First-principles data

[r2SCAN] Co4Ni15Ga [P4/mmm]: energy above hull = 22 meV/atom, cohesive energy = 4.62 eV/atom, states at Fermi level = 0.93 per eV per atom, unenhanced Sommerfeld coefficient = 43.8 mJ/(mol K²), density = 9.18 g/cm³